First-principles data

We ran DFT (r2SCAN) on CrCo₈ in I4/mmm (remark: doubtful: the cell isn't fully relaxed; another spin order may be lower) and found that its total spin moment per formula unit is 16.74 μB. When Y2Ir3Al in R-3m is calculated with DFT (r2SCAN), the total spin moment per formula unit is 0.00 μB. When wurtz-kesterite Li₂ZnGeSe₄ is calculated with HSEsol, the total spin moment per formula unit is 0.00 μB. We ran DFT (r2SCAN) on K₂RuO₂ in I4/mmm and found that its total spin moment per formula unit is 0.00 μB. When Zn₄TeCl₆ in F4̄3m is calculated with r2SCAN+rVV10, the total spin moment per formula unit is 0.00 μB. When Sc₂SbAs in R3̄m is calculated with DFT (r2SCAN), the total spin moment per formula unit is 0.00 μB. When NdCo₂Cd in Pmma is calculated with DFT-PBEsol (remark: 4f moments left out; another spin order may be lower), the total spin moment per formula unit is 2.32 μB. We ran DFT (r2SCAN) on UNi4Sn in F-43m (remark: other calculations of this phase find no net moment) and found that its total spin moment per formula unit is 2.31 μB. We ran DFT (r2SCAN) on B2 NpTe and found that its total spin moment per formula unit is 4.96 μB. We ran HSE12 on NbMo2Se4Te2 in P-6m2 (remark: another spin order may be lower) and found that its total spin moment per formula unit is 0.82 μB. We ran r2SCAN+U on Na₃NiPd₃O₈ in C2/m and found that its total spin moment per formula unit is 0.00 μB. We ran HSE03 on TiVO₄ in Pmc2₁ (remark: other calculations of this phase find no net moment) and found that its total spin moment per formula unit is 1.00 μB. When LiYFe₂Te₄ in P2/m is calculated with DFT (r2SCAN), the total spin moment per formula unit is 0.00 μB. When BaHf₄S₈ in R3̄m is calculated with r2SCAN+rVV10, the total spin moment per formula unit is 0.00 μB. When LaCoNiAs₂ in F222 is calculated with DFT (r2SCAN) (remark: doubtful: it relaxed to a cell whose proportions differ from the given one's by over 8%; another spin order may be lower), the total spin moment per formula unit is 1.77 μB. We ran DFT (r2SCAN) on ψ-Au₃In₂ and found that its total spin moment per formula unit is 0.00 μB.